Computed values

crystal, space group, functional, result
Hf2Ir6C, Fm-3m, r²SCAN, cell volume V 518.8 Å³; number of atoms in the cell 36; volume per atom 14.41 Å³
PdPtB, Fdd2, r²SCAN, cell volume V 610.1 Å³; number of formula units Z 16; volume per atom 12.71 Å³
La2TaNb3Co4, C222, PET-OMat-S (machine-learned potential), cell volume V 383.5 Å³; number of atoms in the cell 20; volume per atom 19.18 Å³
Y4Rh9Si5, R-3m, r²SCAN, "cell volume V (hexagonal axes, Z = 3) 879.1 Å³"
Au2Cu2InSn, I4mm, r²SCAN, cell volume V 214.4 Å³; number of formula units Z 2; volume per atom 17.87 Å³
MnCo6Ga6, Immm, r²SCAN, cell volume V 342.4 Å³; number of formula units Z 2
Mo6B3C, Amm2, HSE06, cell volume V 220.8 Å³; number of atoms in the cell 20
Pb3SeTe2, Immm, SevenNet-0 (machine-learned potential), cell volume V 403.6 Å³; number of atoms in the cell 12; volume per atom 33.63 Å³
fcc calcium, -, r²SCAN, cell volume V 172.6 Å³; number of atoms in the cell 4; volume per atom 43.15 Å³
Ge2Te3, P-31m, vdW-DF3-opt2, cell volume V (10 atoms) 292.7 Å³
Li6GeTe, I41/amd, r²SCAN+rVV10, cell volume V 523.5 Å³; number of formula units Z 4
LaGdCuO4, I4mm, r²SCAN, cell volume V 189.6 Å³; number of formula units Z 2; volume per atom 13.54 Å³
SrPd3O6, Cmmm, r²SCAN, cell volume V (Z = 2) 242.4 Å³
K2NiF4-type strontium orthostannate, I4/mmm, PBE, cell volume V (Z = 2) 214.8 Å³
Co4CuPt3Ni6, P1, MACE-MPA-0 (machine-learned potential), cell volume V (14 atoms) 170.9 Å³
NO3Br, P21, r²SCAN+D4, cell volume V 165.1 Å³; number of atoms in the cell 10; volume per atom 16.51 Å³
TiRh5Ir4, R-3m, r²SCAN, "cell volume V (hexagonal axes, Z = 6) 840.0 Å³"
BaSr2Cu, P4mm, PBEsol, cell volume V 155.4 Å³; number of atoms in the cell 4; volume per atom 38.85 Å³
Pu3Sb4, I-43d, r²SCAN+rVV10, cell volume V (Z = 4) 781.5 Å³
Cd4Sn2SeTe5, P3m1, PBEsol, cell volume V 328.8 Å³; number of formula units Z 1
Mg3NF3, Pm-3m, optPBE-vdW, cell volume V 76.61 Å³; number of atoms in the cell 7
FrKAlAgCl6, F-43m, HSE06, cell volume V (Z = 4) 1075 Å³; volume per atom 26.87 Å³
TaNb2VC2, P3m1, PBEsol, cell volume V 78.12 Å³; number of formula units Z 1
Cs2N3Br, P4/mbm, r²SCAN, cell volume V 334.2 Å³; number of atoms in the cell 12; volume per atom 27.85 Å³
MgZnSe2, P-4m2, r²SCAN, cell volume V 97.69 Å³; number of formula units Z 1; volume per atom 24.42 Å³
LiInBr2I2, P2/m, PET-OMAD-S+D3(BJ) (machine-learned potential), cell volume V 170.0 Å³; number of atoms in the cell 6; volume per atom 28.33 Å³
ScNi3B2, P6/mmm, PBEsol, cell volume V (Z = 1) 61.12 Å³
Ba3Pt2AuAs3, R32, r²SCAN, cell volume V (hexagonal axes) 718.6 Å³; number of formula units Z 3
ZrAg6Al, P4/mmm, r²SCAN, cell volume V 142.8 Å³; number of atoms in the cell 8; volume per atom 17.85 Å³
Li2PaAs2, P-3m1, r²SCAN, cell volume V (Z = 1) 107.4 Å³
CoNiGe2, Pmn2_1, PBEsol, cell volume V 103.1 Å³; number of atoms in the cell 8
Sn3Ge2Si3, P3m1, WC, cell volume V 210.2 Å³; number of formula units Z 1